Compound  Space group  Functional  Result
Sc3NiAl3Ge2  P-62m  DFT (r2SCAN)  elastic constant C11 191 GPa; elastic constant C12 61.1 GPa; elastic constant C13 66.3 GPa; elastic constant C33 202 GPa; elastic constant C44 102 GPa
LaTi2Co2 intermetallic  I4/mmm  DFT (r2SCAN)  elastic constant C11 157 GPa; elastic constant C12 108 GPa; elastic constant C13 87.7 GPa; elastic constant C33 128 GPa; elastic constant C44 12.8 GPa; elastic constant C66 41.7 GPa
SrCaMnGaO5  C2  r2SCAN+U and HSE06  elastic constant C44 65.6 GPa; elastic constant C55 66.9 GPa; elastic constant C66 67.5 GPa; elastic constant C15 -14.1 GPa; elastic constant C25 4.9 GPa; elastic constant C35 10.1 GPa
ordered Sc3Se0.5S1.5  P21/m  DFT (r2SCAN)  elastic constant C44 52.1 GPa; elastic constant C55 28.0 GPa; elastic constant C66 57.9 GPa; elastic constant C15 5.1 GPa; elastic constant C25 5.4 GPa; elastic constant C35 8.3 GPa
chromium palladium platinum phosphide (CrPd4PtP)  P4/mmm  DFT (r2SCAN)  elastic constant C11 257 GPa; elastic constant C12 178 GPa; elastic constant C13 126 GPa; elastic constant C33 287 GPa; elastic constant C44 60.4 GPa; elastic constant C66 113 GPa
Zn3Al intermetallic  C2/m  DFT (r2SCAN)  elastic constant C46 -19.0 GPa
CuS3O9  Cc  r2SCAN and HSE06  elastic constant C46 -0.1 GPa
TiNb2Ir  Ama2  DFT (r2SCAN)  elastic constant C11 406 GPa; elastic constant C12 132 GPa; elastic constant C13 131 GPa; elastic constant C22 330 GPa; elastic constant C23 186 GPa; elastic constant C33 330 GPa
francium lithium sulfide (FrLiS)  P4/nmm  r2SCAN+rVV10  elastic constant C11 48.6 GPa; elastic constant C12 14.3 GPa; elastic constant C13 19.1 GPa; elastic constant C33 25.8 GPa; elastic constant C44 18.8 GPa; elastic constant C66 27.7 GPa
CaY5 intermetallic  Cm  DFT (r2SCAN)  elastic constant C11 64.3 GPa; elastic constant C12 18.6 GPa; elastic constant C13 18.1 GPa; elastic constant C22 74.9 GPa; elastic constant C23 23.2 GPa; elastic constant C33 71.3 GPa
Sr2Zn4GaAl3 intermetallic  P-4m2  DFT (r2SCAN)  elastic constant C11 113 GPa; elastic constant C12 13.7 GPa; elastic constant C13 44.2 GPa; elastic constant C33 96.1 GPa; elastic constant C44 36.9 GPa; elastic constant C66 33.4 GPa
sodium bismuth vanadium oxide (NaBi3V2O10)  P1  DFT (r2SCAN)  elastic constant C24 -7.8 GPa; elastic constant C25 -2.2 GPa; elastic constant C26 -23.9 GPa; elastic constant C34 0.8 GPa; elastic constant C35 -4.5 GPa; elastic constant C36 9.5 GPa
Ti4Ru3Rh  Pmmm  DFT (r2SCAN)  elastic constant C44 142 GPa; elastic constant C55 88.4 GPa; elastic constant C66 87.2 GPa
Y4Ni3Al16 intermetallic  P4/mmm  DFT (r2SCAN)  elastic constant C11 192 GPa; elastic constant C12 53.5 GPa; elastic constant C13 42.3 GPa; elastic constant C33 209 GPa; elastic constant C44 56.1 GPa; elastic constant C66 88.8 GPa
cubic Laves phase HfZn2  -  DFT (r2SCAN)  elastic constant C11 219 GPa; elastic constant C12 74.0 GPa; elastic constant C44 80.1 GPa
ruthenium diselenide (RuSe2)  Pnnm  DFT (r2SCAN)  elastic constant C44 65.3 GPa; elastic constant C55 109 GPa; elastic constant C66 112 GPa